Simulation summary

Q: What does r2SCAN meta-GGA give for Li3Sc2USe6 (C2/m, #12)?
A: The sizes of spin moments (with spin-orbit coupling, U) is 2.40 μB.

Q: What does r2SCAN+rVV10 give for NaAm3I8 (R-3m)?
A: The sizes of spin moments (with spin-orbit coupling, Am) is 6.30 μB and the net spin moment (with spin-orbit coupling) is 19.58 μB per formula unit.

Task: estimate the r2SCAN meta-GGA result for La2Y3Sn2 (C2/m, #12).
Answer: sizes of spin moments (with spin-orbit coupling, Y) 0.29 μB

Task: estimate the r2SCAN meta-GGA result for CeHg4Pb (P6/mmm, #191).
Answer: sizes of spin moments (with spin-orbit coupling, Ce) 1.05 μB and net spin moment (with spin-orbit coupling) 1.15 μB per formula unit

Task: estimate the r2SCAN meta-GGA result for Li3NpN3 (Pm-3m, #221).
Answer: sizes of spin moments (with spin-orbit coupling, Np) 1.13 μB

Task: estimate the r2SCAN meta-GGA result for CrFePt14 (P4/mmm, #123).
Answer: sizes of spin moments (with spin-orbit coupling, Cr) 3.01 μB and sizes of spin moments (with spin-orbit coupling, Fe) 3.55 μB

Task: estimate the r2SCAN meta-GGA result for W2Mo6Cr (P-3m1, #164).
Answer: sizes of spin moments (with spin-orbit coupling, Cr) 1.29 μB

Q: What does r2SCAN meta-GGA give for Ca2RuIrO6 (C2/m, #12)?
A: The sizes of spin moments (with spin-orbit coupling, Ru) is 1.04 μB.

Task: estimate the r2SCAN meta-GGA result for Ca3Th2PuN6 (C2/m).
Answer: sizes of spin moments (with spin-orbit coupling, Pu) 3.44 μB

Q: What does r2SCAN meta-GGA give for RbLi6NpO6 (R-3m, #166)?
A: The sizes of spin moments (with spin-orbit coupling, Np) is 1.71 μB and the net spin moment (with spin-orbit coupling) is 1.88 μB per formula unit.

Task: estimate the r2SCAN+U result for K2CuPu3O12 (P-1).
Answer: sizes of spin moments (with spin-orbit coupling, Cu) 0.55 μB and net spin moment (with spin-orbit coupling) 4.77 μB per formula unit

Task: estimate the r2SCAN+U result for Li4NiSbO6 (C2, #5).
Answer: sizes of spin moments (with spin-orbit coupling, Ni) 0.98 μB